At the r2SCAN meta-GGA level, LiInS2 (Pna21) shows a cell volume (16 atoms) of 366.4 Å³ and a volume per atom of 22.90 Å³. At the PET-OMAD-S (machine-learned potential) level, W7Mo (P-4m2, no. 115) shows a cell volume of 127.2 Å³ and a number of formula units Z of 1. According to DFT-LDA, VIr2Zn (P4/mmm, no. 123) has a cell volume of 52.85 Å³ and a number of atoms in the cell of 4. According to AM05, double perovskite K2LiAlH6 has a cell volume (Z = 4) of 470.2 Å³. At the BLYP level, ZrNi2Si2 (I4/mmm) shows a cell volume of 144.5 Å³, a number of atoms in the cell of 10 and a volume per atom of 14.45 Å³. At the r2SCAN meta-GGA level, K9Eu3Si12O32F2 (P-1, no. 2) shows a cell volume (58 atoms) of 890.3 Å³. At the r2SCAN meta-GGA level, Zr4NbHgCdTlB8 (P31m) shows a cell volume of 635.0 Å³ and a number of atoms in the cell of 48. According to PET-OMAD-S (machine-learned potential), InGaAl2O6 (R-3) has a cell volume (hexagonal axes) of 318.0 Å³, a number of formula units Z of 3 and a volume per atom of 10.60 Å³.